First-principles data

## CrNi2O24P6V3 [P1, triclinic]
r2SCAN+U results
energy above hull: 17 meV/atom
density: 3.50 g/cm³

## MgO12Ru3Sr4 [Im-3m, cubic]
HSE results
calculated band gap: 0.8 eV